When Sr2SCl2 (R-3m) is calculated with DFT (LDA), the elastic constant C13 is 29.71 GPa, the elastic constant C33 is 49.42 GPa, the elastic constant C44 is 20.19 GPa and the isotropic Poisson ratio (VRH) is 0.305.
We ran DFT-PBEsol on LaBiScAlO6 (R3) and found that its elastic constant C13 is 90.28 GPa, its elastic constant C33 is 250.2 GPa, its elastic constant C44 is 74.50 GPa, its isotropic Poisson ratio (VRH) is 0.280, its isotropic aggregate VP is 6.109 km s⁻¹ and its vt (polycrystal) is 3.377 km s⁻¹.
When InAlN2 (P3m1) is calculated with DFT-PBEsol, the elastic constant C13 is 96.88 GPa, the elastic constant C33 is 332.4 GPa, the elastic constant C44 is 62.22 GPa, the isotropic Poisson ratio (VRH) is 0.298, the Vickers hardness (empirical model) is 11.42 GPa and the isotropic aggregate VP is 6.931 km s⁻¹.
We ran DFT-HSE06 on MgRh2In (P4/mmm) and found that its elastic constant C13 is 111.1 GPa, its elastic constant C33 is 249.0 GPa, its elastic constant C44 is 94.94 GPa, its isotropic Poisson ratio (VRH) is 0.274, its isotropic aggregate VP is 5.343 km s⁻¹ and its vt (polycrystal) is 2.979 km s⁻¹.
We ran DFT-PBEsol on SrCa2Au (P4mm) and found that its elastic constant C13 is 18.03 GPa, its elastic constant C33 is 32.99 GPa, its elastic constant C44 is 15.13 GPa, its free-carrier plasma energy averaged over all directions is 3.605 eV, its ωp (basal plane) is 3.471 eV and its c-axis Drude plasma frequency is 3.859 eV.
We ran DFT-PBEsol on TbMn2B2 (I4/mmm) (remark: not the ground state) and found that its elastic constant C13 is 87.21 GPa, its elastic constant C33 is 202.7 GPa, its elastic constant C44 is 134.3 GPa, its largest atomic spin magnetic moment is 6.034 μ_B and its isotropic Poisson ratio (VRH) is 0.341.
We ran DFT-PBEsol on Ag2Cu2TiS4 (I-42m) and found that its elastic constant C13 is 57.95 GPa, its elastic constant C33 is 106.6 GPa, its elastic constant C44 is 21.65 GPa, its isotropic Poisson ratio (VRH) is 0.337, its isotropic aggregate VP is 4.657 km s⁻¹ and its vt (polycrystal) is 2.311 km s⁻¹.
When BaCo2O6 (P-31m) is calculated with DFT-PBEsol, the elastic constant C13 is 66.88 GPa, the elastic constant C33 is 134.6 GPa, the elastic constant C44 is 35.84 GPa, the highest Gamma-point phonon wavenumber of the calculated cell is 666.6 1/cm, the largest atomic spin magnetic moment is 1.138 μ_B and the isotropic Poisson ratio (VRH) is 0.332.
When Fe2VCSn (P4/mmm) is calculated with DFT-PBEsol (remark: not the ground state), the elastic constant C13 is 80.55 GPa, the elastic constant C33 is 417.9 GPa, the elastic constant C44 is 83.51 GPa, the largest atomic spin magnetic moment is 1.330 μ_B, the isotropic Poisson ratio (VRH) is 0.247 and the isotropic aggregate VP is 6.011 km s⁻¹.
We ran DFT (LDA) on CoCu3 (P4/nmm) and found that its elastic constant C13 is 178.1 GPa, its elastic constant C33 is 252.8 GPa, its elastic constant C44 is 113.7 GPa, its MAE (positive for easy axis) is -0.048 meV atom⁻¹, its K_MCA (> 0 for an easy axis) is -0.721 MJ/m³ and its mL (most magnetic element) is 0.059 μ_B.
When TiCr2Ag9 (P4/mmm) (on the lattice of TiCr2Pt9) is calculated with DFT-r2SCAN, the elastic constant C13 is 197.6 GPa, the elastic constant C33 is 227.2 GPa, the elastic constant C44 is 83.48 GPa, the largest atomic spin magnetic moment is 4.016 μ_B, the isotropic Poisson ratio (VRH) is 0.402 and the isotropic aggregate VP is 5.051 km s⁻¹.
When CdGdPtGe2 (I-4m2) is calculated with DFT-PBEsol, the elastic constant C13 is 87.50 GPa, the elastic constant C33 is 171.1 GPa, the elastic constant C44 is 48.58 GPa, the largest atomic spin magnetic moment is 6.976 μ_B, the isotropic Poisson ratio (VRH) is 0.327 and the isotropic aggregate VP is 3.930 km s⁻¹.